Calculated properties

cubic FeSe2 (iron diselenide) in #205 by PET-OMAD-S (machine-learned potential) -> conventional cell volume 183.9 Å³, number of formula units Z 4
tetragonal MgV2Ga4 in #139 by PET-OMAD-S (machine-learned potential) -> conventional cell volume 213.4 Å³, number of atoms in the cell 14, volume per atom 15.24 Å³
tetragonal CuZnO2 in #115 by PET-OMat-S (machine-learned potential) -> conventional cell volume (8 atoms) 96.04 Å³, volume per atom 12.00 Å³
orthorhombic Nb3Ir2NiZnAl2 in #38 by HSE12s -> conventional cell volume 269.1 Å³, number of formula units Z 2, volume per atom 14.95 Å³